Computed values

crystal & space group & functional & result \\
\hline
GaAl$_{3}$PN$_{3}$ & P6$_{3}$mc, hexagonal & PET-MAD-S 1.6+D3(BJ) (machine-learned potential) & cell volume (16 atoms) 201.4 Å³; volume per atom 12.59 Å³ \\
ScYCl$_{6}$ & R3, rhombohedral & r2SCAN+rVV10 & volume of the unit cell (hexagonal axes, 24 atoms) 662.9 Å³; volume per atom 27.62 Å³ \\
MoNbSe$_{4}$ & P-3m1, trigonal & r2SCAN+D3(BJ) & unit-cell volume 255.2 Å³; number of atoms in the cell 12 \\
CuAu-ordered GaCuTe$_{2}$ & - & mBEEF & unit-cell volume (4 atoms) 107.9 Å³; volume per atom 26.96 Å³ \\
Na3TaNb2O9 & Amm2 & PBE & volume of the conventional unit cell (Z = 2) 378.3 Å³; volume per atom 12.61 Å³ \\
MnSr$_{2}$TeO$_{6}$ & P2$_{1}$/c, monoclinic & r2SCAN & cell volume (20 atoms) 258.6 Å³; volume per atom 12.93 Å³ \\
NiCoFe$_{4}$B$_{4}$ & C2/m, monoclinic & HSE06 & unit cell volume 183.4 Å³; number of formula units Z 2 \\
BiKSeTe & R3m, rhombohedral & GAM & unit cell volume (hexagonal axes, 12 atoms) 438.3 Å³; volume per atom 36.52 Å³ \\
HfTaNb2N4 & C2/m & PET-OMat-S (machine-learned potential) & volume of the conventional unit cell 179.3 Å³; number of formula units Z 2 \\
Mn$_{4}$MgDy$_{3}$Si$_{4}$ & P4mm, tetragonal & r2SCAN & cell volume V (Z = 1) 223.0 Å³ \\
HfSi3O8 & Pmm2 & MACE-MPA-0 (machine-learned potential) & volume of the conventional unit cell 219.8 Å³; number of formula units Z 2 \\
Os$_{2}$BaP$_{2}$ & I4/mmm, tetragonal & optB86b-vdW & volume of the unit cell (Z = 2) 198.5 Å³ \\